Simulation summary

r2SCAN meta-GGA predicts that TaMoN in P4/nmm has a unit-cell volume (6 atoms) of 74.34 Å³.

HSE06 hybrid DFT predicts that hexacarbonylchromium in No. 62 has a unit cell volume of 989.6 Å³, a number of formula units Z of 4 and a volume per atom of 19.03 Å³.

PET-OMat-S (machine-learned potential) predicts that Au2 Cu2 La1 in No. 139 has a unit cell volume of 201.0 Å³ and a number of atoms in the cell of 10.

r2SCAN+rVV10 gives Al1 Ga3 Pd4 in No. 229 a unit-cell volume (16 atoms) of 228.1 Å³.

r2SCAN meta-GGA predicts that lead(II,IV) oxide in No. 55 has a unit-cell volume (14 atoms) of 238.6 Å³ and a volume per atom of 17.04 Å³.

DFT (PBE) predicts that K1 Pd1 Rb1 Te2 in No. 36 has a unit cell volume of 748.2 Å³ and a number of formula units Z of 4.

r2SCAN meta-GGA gives Sr2YW2N6 in I4/mmm a unit cell volume of 310.6 Å³ and a number of formula units Z of 2.

r2SCAN meta-GGA gives Ba1 Ge1 Ru2 Sc3 in No. 139 a unit-cell volume of 605.9 Å³ and a number of formula units Z of 4.

PET-OMAD-S (machine-learned potential) predicts that Br4 Cl2 Pd1 Rb2 in No. 139 has a unit cell volume (18 atoms) of 528.5 Å³ and a volume per atom of 29.36 Å³.

r2SCAN+U predicts that Ge1 Mn1 Ni2 O6 in No. 146 has a unit-cell volume (hexagonal axes, Z = 3) of 282.6 Å³.

HSE06 hybrid DFT gives Bi2 Lu1 Na1 O6 in No. 146 a volume of the unit cell (hexagonal axes, 30 atoms) of 441.5 Å³.

r2SCAN meta-GGA gives CrN2 in P63/mmc a unit cell volume (6 atoms) of 46.74 Å³ and a volume per atom of 7.790 Å³.

r2SCAN+rVV10 gives Cs2SiBr6 in Fm-3m a conventional cell volume (Z = 4) of 1179 Å³.

rev-vdW-DF2 predicts that Al1 B1 P2 in No. 51 has a conventional cell volume of 154.0 Å³ and a number of formula units Z of 2.

DFT (PBEsol) gives HfZrVNi in P4mm a unit cell volume of 65.57 Å³ and a number of atoms in the cell of 4.

DFT (PBE) predicts that Ge1 Mg1 O6 Zn4 in No. 156 has a cell volume (Z = 1) of 156.1 Å³.

DFT (PBE) predicts that Al2 Hf3 Pt1 Ti3 in No. 38 has a volume of the unit cell (Z = 2) of 339.2 Å³ and a volume per atom of 18.85 Å³.

DFT (PBE) gives TiFe in Pm-3m a volume of the unit cell (Z = 1) of 25.67 Å³.

r2SCAN meta-GGA predicts that Be1 Ge2 Ir3 Mn3 in No. 189 has a volume of the conventional unit cell of 123.4 Å³ and a number of formula units Z of 1.

DFT (PBEsol) gives Ta4Ru in C2/m a unit cell volume of 166.4 Å³ and a number of formula units Z of 2.

PET-OMat-S (machine-learned potential) predicts that Ga5P2NAs2 in Pm has a conventional cell volume (Z = 2) of 398.4 Å³.

r2SCAN+rVV10 predicts that Ag1 Cu1 I2 in No. 122 has a unit cell volume (16 atoms) of 485.8 Å³.

r2SCAN meta-GGA gives Ba2 Ir1 O6 Yb1 in No. 225 a unit cell volume (40 atoms) of 573.2 Å³.

r2SCAN+rVV10 predicts that Pd2 Pt1 in No. 164 has a unit cell volume of 44.74 Å³ and a number of atoms in the cell of 3.

HSE06 hybrid DFT predicts that wurtzite-stannite Cu2HgGeS4 has a unit cell volume (Z = 2) of 323.4 Å³.

r2SCAN+U predicts that K3Mn2Sc2F13 in I4/mmm has a unit cell volume (Z = 2) of 550.4 Å³.

PET-MAD-S 1.6 (machine-learned potential) predicts that FrAuI2Cl in I4/mmm has a unit-cell volume of 738.3 Å³ and a number of formula units Z of 4.

DFT (PBEsol) predicts that europium(II) iodide in No. 62 has a conventional cell volume (Z = 4) of 470.7 Å³ and a volume per atom of 39.22 Å³.

PET-MAD-S 1.6 (machine-learned potential) gives Al2 In2 N1 Sb3 in No. 156 a unit-cell volume (8 atoms) of 215.7 Å³.

vdW-DF2 gives Ca2 I6 V1 in No. 162 a unit cell volume (Z = 1) of 370.4 Å³.

DFT (PBE) gives B8 Fe1 Ta3 in No. 191 a unit-cell volume of 104.4 Å³ and a number of atoms in the cell of 12.

MACE-MPA-0 (machine-learned potential) gives Ba2Au4GaGe3 in P-4m2 a cell volume V (10 atoms) of 235.4 Å³ and a volume per atom of 23.54 Å³.